Compound & Symmetry & experiment & Theory & Thermal expansion along c at 300 K by a learned potential [10⁻⁶/K] \\
\hline
nitinol & Fd-3m, no. 227 & TiNi (austenite (B2), Pm-3m): linear thermal expansion coefficient = 10 10⁻⁶/K (near-equiatomic shape-memory alloy) & a learned potential, quasi-harmonic to first order, on a structure that the potential relaxed and DFT didn't & 9.7 \\